Calculated properties

Task: estimate the GFN1-xTB (tight binding) result for Bi2 Ge1 Te4 in R$\bar{3}$m.
Answer: lowest optical phonon at the zone centre (negative if imaginary) -149.6 cm⁻¹

Q: What does r²SCAN give for Co3 Pd1 in I4/mmm?
A: The mean Bader charge (Co) is 0.20 e and the mean Bader charge (Pd) is -0.61 e.